Calculated properties

Task: estimate the DFT (r2SCAN) result for the (100) surface plane of La4Pd3Si (Pmm2, #25) (outermost layer La2Pd2, subsurface La2PdSi and, on the other side, outermost layer La2PdSi, subsurface La2Pd2).
Answer: mean surface energy 1.12 J/m² and mean tensile surface stress averaged over directions 1.2 N/m

Q: What does DFT (r2SCAN) give for LaAu4In5 (C2/m, #12)?
A: The colour CIELAB (L*) is 84, the colour CIELAB (a*) is 1, the colour CIELAB (b*) is 2 and the colour CIELAB (C*) is 2.

Task: estimate the DFT (r2SCAN) result for La4AgAu3 (Pm, #6).
Answer: absorption of a small sphere in water (400 to 700 nm) 28 μm²/μm³ and absorption of a small sphere in water (700 to 1350 nm) 5.2 μm²/μm³

Q: What does r2SCAN with HSE06 band edges give for V_Ho in holmium orthotantalate (C2/c, #15) (remark: 4f levels left out)?
A: The transition level above valence band (-2/-3) is 1.37 eV and the transition level below conduction band (-2/-3) is 4.35 eV.